| crystal | space group | system | theory | result |
|---|---|---|---|---|
| AuK2O4P | P2_1/m, #11 | - | DFT (r2SCAN) | energy separation between the two highest valence bands 1.37 eV |
| CdLi2SiTe4 | I-42m, #121 | uniaxial strain ∥ [001]: -0.75% | hybrid DFT (HSE06) | average Poisson strain 0.221 % |
| SrCa3Ge2O8 | Pm | - | MACE-MPA-0 (machine-learned potential) | minimum optical phonon frequency ω_min at the Γ point (imaginary modes negative) -102.5 cm-1 |
| CuPSe4 | C2/c, #15 | - | hybrid DFT (HSE06) | computed E_g (direct) 1.35 eV; computed E_gap with SO coupling 1.26 eV |